First-principles data

According to LAK, Hf₃PtS₃Se₅ (P3m1) (remark: doubtful: it includes the strain energy of another functional's geometry) has a formation enthalpy of -1.33 eV per atom.
At the r2SCAN level, iron(III) phosphate (I4̄) shows a formation enthalpy of -2.09 eV per atom. When FePO4 (heterosite, Pnma) is measured, the formation enthalpy is -299.6 kcal/mol.